crystal & space group & functional & result \\
\hline
LaAmN2 & R-3m & r²SCAN & absolute value of the spin moment μS at the Am site (SOC included) 5.30 μB; absolute value of the spin moment μS at the N site (SOC included) 0.22 μB; net spin moment with SOC 5.76 μB per formula unit \\
Cm2SiBr2 & P-3m1 & r2SCAN+rVV10 & magnitude of the Cm spin magnetic moment with spin-orbit coupling 6.60 μB; absolute value of the spin moment μS at the Si site (SOC included) 0.16 μB; net spin moment with SOC 13.67 μB per formula unit \\
Ti2PtCu & P4/mmm & r²SCAN & absolute value of the spin moment μS at the Ti site (SOC included) 0.60 μB \\
Li3Sc2PuSe6 & C2/m & r²SCAN & absolute value of the spin moment μS at the Pu site (SOC included) 4.59 μB \\
Na2RhNpSe4 & P2/m & r²SCAN & absolute value of the spin moment μS at the Np site (SOC included) 3.16 μB \\
Na2LiPt2O6 & C2/m & r²SCAN & absolute value of the spin moment μS at the Pt site (SOC included) 0.00 μB; net spin moment with SOC 0.00 μB per formula unit \\
LiCdPuO5 & C2/c & r²SCAN & absolute value of the spin moment μS at the Pu site (SOC included) 0.95 μB \\
Ba2ZrWO6 & I4/mmm & r2SCAN+U & absolute value of the spin moment μS at the W site (SOC included) 0.85 μB \\
RbBeAmF6 & P21/m & r²SCAN & absolute value of the spin moment μS at the Am site (SOC included) 5.29 μB \\
FeSn2F6 & P21/c & r2SCAN+U & absolute value of the spin moment μS at the Fe site (SOC included) 3.47 μB \\
NpNi2Ge2 & I4/mmm & r²SCAN & absolute value of the spin moment μS at the Np site (SOC included) 3.48 μB \\
Ba2NiPtO6 & Fm-3m & r2SCAN+U & absolute value of the spin moment μS at the Ni site (SOC included) 1.73 μB; absolute value of the spin moment μS at the Pt site (SOC included) 0.55 μB; absolute value of the spin moment μS at the O site (SOC included) 0.19 μB; net spin moment with SOC 3.77 μB per formula unit \\
MnV2Te6 & C2/m & r2SCAN+rVV10 & absolute value of the spin moment μS at the Mn site (SOC included) 3.50 μB; absolute value of the spin moment μS at the V site (SOC included) 1.73 μB; absolute value of the spin moment μS at the Te site (SOC included) 0.14 μB \\
TlAgIrBr6 & P312 & r2SCAN+rVV10 & absolute value of the spin moment μS at the Ir site (SOC included) 0.00 μB; net spin moment with SOC 0.00 μB per formula unit \\
FeRhPt2 & Cmmm & r²SCAN & absolute value of the spin moment μS at the Fe site (SOC included) 3.42 μB; absolute value of the spin moment μS at the Rh site (SOC included) 0.54 μB; absolute value of the spin moment μS at the Pt site (SOC included) 0.34 μB; net spin moment with SOC 4.50 μB per formula unit \\
CmPN3 & P21 & r²SCAN & magnitude of the Cm spin magnetic moment with spin-orbit coupling 5.74 μB; net spin moment with SOC 5.83 μB per formula unit \\
FeGeOTe & P4/nmm & r²SCAN & absolute value of the spin moment μS at the Fe site (SOC included) 3.43 μB \\
LiPb2NpTe4 & P2/m & r2SCAN+rVV10 & absolute value of the spin moment μS at the Np site (SOC included) 3.68 μB; net spin moment with SOC 3.87 μB per formula unit \\
CsK2NpO4 & C2/m & r2SCAN+U & absolute value of the spin moment μS at the Np site (SOC included) 1.63 μB; net spin moment with SOC 1.90 μB per formula unit \\
Y5Ge2Sb & I4/mcm & r²SCAN & absolute value of the spin moment μS at the Y site (SOC included) 0.16 μB; net spin moment with SOC 1.98 μB per formula unit \\
Rb2LiCmBr6 & Fm-3m & r2SCAN+rVV10 & magnitude of the Cm spin magnetic moment with spin-orbit coupling 6.55 μB; net spin moment with SOC 6.84 μB per formula unit \\
AlCmO3 & R-3c & r²SCAN & magnitude of the Cm spin magnetic moment with spin-orbit coupling 6.26 μB \\
MnPt5Se & P4/mmm & r²SCAN & absolute value of the spin moment μS at the Mn site (SOC included) 4.18 μB \\
Sr2HfNbO6 & Fm-3m & r²SCAN & absolute value of the spin moment μS at the Nb site (SOC included) 0.22 μB; net spin moment with SOC 0.55 μB per formula unit \\